DFT results

## CdPt5Sr4 in C2/m, no. 12
anisotropic Eliashberg theory in r2SCAN results
superconducting temperature by anisotropic Eliashberg theory in r2SCAN: 1.0 K

## Cu2DySi2 in I4/mmm, no. 139
anisotropic Eliashberg theory in r2SCAN results
superconducting temperature by anisotropic Eliashberg theory in r2SCAN: 0.0 K